Computed values

With r2SCAN+rVV10, we obtain for Fm-3m NaF(100) on Fm-3m MgO(100) a work of separation of 0.317 J/m², a shortest distance across of 2.36 Å and an interface dipole of -0.766 eV. Calculations on SrCa2Pt2 in P4/mbm with r2SCAN yield a quadrupole coupling size (Ca) of 3.26 MHz and a highest NQR line (Ca) of 0.698 MHz. Calculations on Na3Sr2TaO6 in C2/m (at 300 K) with r2SCAN yield a lattice thermal conductivity of 4.6 W/(m K), an isotopically pure lattice thermal conductivity of 4.6 W/(m K), a lattice thermal conductivity in 100 nm grains of 2.9 W/(m K), a lattice thermal diffusivity of 1.9 mm²/s, an isochoric heat capacity of 2.43 MJ/(m³ K) and a heat capacity weighted anharmonic linewidth percent of frequency of 3.3. With r2SCAN, we obtain for ZnSn(SO4)3 in R3c a hole mass (in the ab plane) of 6.2 m_e and a hole mass (along c) of 13 m_e. Calculations on ZnTiF6·6H2O in R-3 with r2SCAN yield a r2SCAN gap without the coupling of 3.65 eV. With r2SCAN, we obtain for Ta2Ru5As in Pbam a states at the Fermi level of 0.34 per eV per atom. Calculations on Sn4GeSe5 in I4 with r2SCAN+rVV10 yield an energy of formation of -0.4 eV per atom. With r2SCAN+rVV10, we obtain for ZrNi3 (10-10) grown on AgInS2 (110) (remark: this method failed a lab check: work of separation) a work of separation of 2.34 J/m². Calculations on μ-Nb6Co7 with r2SCAN yield a shear modulus of 80 GPa and a Young's modulus of 213 GPa. With r2SCAN+rVV10, we obtain for I4/mmm Pt2Si(112) on Pmc21 InGaN2(100) [wurtzite (11-20)] (remark: this method failed a lab check: work of separation) a work of separation of 2.08 J/m². Calculations on YBiO4 in P2/c (300 K) with r2SCAN yield a frequency below which heat is carried (50%) of 62 cm-1 and a frequency below which heat is carried (90%) of 301 cm-1. Calculations on Mg4Ag3Zn in R-3m with r2SCAN yield an interband ε2 (3 eV) of 3.4 and an interband ε2 (5 eV) of 2.0.